DFT results

Crystal, Symmetry, Functional, Result
cubic W3Ru, Pm-3m, DFT (PBEsol), conventional cell volume 60.93 Å³; number of formula units Z 1
rhombohedral MgInGaO4, R3m, r2SCAN meta-GGA, conventional cell volume (hexagonal axes) 243.8 Å³; number of atoms in the cell 21
InSb, -, DFT-LDA, conventional cell volume 272.1 Å³; number of atoms in the cell 8
rhombohedral AgBiNCl, R3m, DFT-LDA, conventional cell volume (hexagonal axes) 223.1 Å³; number of atoms in the cell 12
orthorhombic InGaO3, Pnma, DFT (PBE), conventional cell volume (Z = 4) 220.5 Å³; volume per atom 11.03 Å³
orthorhombic PbGeO4, Cmmm, DFT (PBE), conventional cell volume (Z = 2) 144.2 Å³
monoclinic Ag6In, C2/m, vdW-DF2, conventional cell volume (Z = 2) 293.7 Å³; volume per atom 20.98 Å³
Gd2Mo4O15, P-1, r2SCAN meta-GGA, conventional cell volume 958.2 Å³; number of formula units Z 3
orthorhombic TiNbSi, Pnma, r2SCAN meta-GGA, conventional cell volume (12 atoms) 195.5 Å³
Fe2PdNiB2, Fmm2, DFT (PBE), conventional cell volume (Z = 4) 236.6 Å³; volume per atom 9.857 Å³
rhombohedral Rb4BiSnI3, R3m, r2SCAN+rVV10, conventional cell volume (hexagonal axes) 1207 Å³; number of atoms in the cell 27
hexagonal WMoTe4, P-6m2, rev-vdW-DF2, conventional cell volume 152.5 Å³; number of atoms in the cell 6; volume per atom 25.42 Å³
C16H8O3, P-1, r2SCAN+rVV10, conventional cell volume (Z = 2) 551.9 Å³
orthorhombic Ba2CdBi2, Cmc2_1, DFT (PBEsol), conventional cell volume (20 atoms) 768.4 Å³; volume per atom 38.42 Å³
cubic Sn3InO, Pm-3m, SevenNet-l3i5 (machine-learned potential), conventional cell volume (Z = 1) 116.3 Å³
GaSe2, P-1, DFT-LDA, conventional cell volume 146.5 Å³; number of formula units Z 2